DFT results

SSb2Se3Sn in R3m was studied in r2SCAN+rVV10, where its volume equals 26.3 A^3/atom.
InAl5P2Sb4 in Cm was studied in PET-MAD-S 1.6 (machine-learned potential), where its volume equals 27.1 A^3/atom.